Calculated properties

## ZrCuIn in P-62m
r2SCAN results
number of electrons in occupied 5p states per In atom: 2.6
occupied In 5p band centre relative to E_F: -3.06 eV

## Fm-3m HgF2(111) on a Fm-3m CaF2(111) substrate
r2SCAN+rVV10 results
interface separation energy: 1.06 J/m²
shortest nearest-neighbour distance across the interface: 2.36 Å
interfacial dipole energy: 0.400 eV

## Sc-Ni-Pd compound Sc6Ni2Pd in Immm
r2SCAN results
mean Bader atomic volume of scandium: 14.9 Å³
mean Bader atomic volume of nickel: 24.1 Å³
mean Bader atomic volume of palladium: 35.8 Å³

## Sc-Cu-Zn compound Sc3Cu2Zn in P-3m1
r2SCAN results
Sc 3d partial density of states at the Fermi level per eV per Sc atom: 0.81
Cu 3d partial density of states at the Fermi level per eV per Cu atom: 0.11
Zn 3d partial density of states at the Fermi level per eV per Zn atom: 0.014

## paracelsian-type SrGa2Si2O8, lithium incorporated on the strontium sublattice (LiSr)
DD-RSH-CAM results
remark: further charges may be stable
ε(0/-1) − E_v: 2.74 eV
E_c − ε(0/-1): 5.86 eV

## FeSi-type RuGe, carbon incorporated on the germanium sublattice (CGe), at the allowed chemical potentials that minimize its formation energy
r2SCAN with HSE06 band edges results
E_f(q = 0, E_F = E_VBM): 2.53 eV

## CuIn4ScO8 in F-43m
MACE-MPA-0 (machine-learned potential) results
lowest zone-centre optic mode frequency (negative when imaginary): 68.64 cm-1

## Mg4NiCu in P6222
r2SCAN results
density of states at the Fermi level: 0.38 per eV per atom

## Ca2SnO4 (calcium tin oxide) in Imma
r2SCAN results
band center of the strongest IR absorption: 338 cm-1
highest infrared intensity among the vibrational modes: 712 km/mol
total IR intensity: 4432 km/mol
max. polar LO freq.: 679 cm-1

## ScNbPt2Sn2 in Pmn21
HSE06 with spin–orbit coupling results
σ_a/τ (undoped, 600 K): 0.0023 ×10¹⁸ per Ω m s
σ_a/τ (undoped, 900 K): 0.069 ×10¹⁸ per Ω m s
b-axis electrical conductivity per relaxation time σ/τ of the undoped material at 600 K: 0.00036 ×10¹⁸ per Ω m s
b-axis electrical conductivity per relaxation time σ/τ of the undoped material at 900 K: 0.0094 ×10¹⁸ per Ω m s
undoped conductivity σ along lattice vector c divided by scattering time τ at 600 K: 0.0014 ×10¹⁸ per Ω m s
undoped conductivity σ along lattice vector c divided by scattering time τ at 900 K: 0.044 ×10¹⁸ per Ω m s

## Al2SnO(BO3)2 in R32
r2SCAN results
calculated density: 3.05 g/cm3

## Ba-Pt-Bi compound BaPtBi in P-6m2
r2SCAN+rVV10 results
bulk modulus B: 51.7 GPa

## Y-Co-Al compound YCoAl2 in Cmcm
HSE06 results
lowest zone-centre optic mode frequency (negative when imaginary): 114.7 cm-1

## C6H7NS3 in P21/m
r2SCAN results
calculated min. direct gap: 1.666 eV

## Li4FeCr3O8 (lithium iron chromium oxide) in C2/m
r2SCAN+U results
effective mass of holes at an angle of 16° to [10−1]: 6.5 m_0
effective mass of holes at an angle of 23° to [101]: 25 m_0
hole effective mass along the b axis: 29 m_0

## ScAg2Au in Pmmn
r2SCAN results
formation energy from the elements: -0.42 eV/atom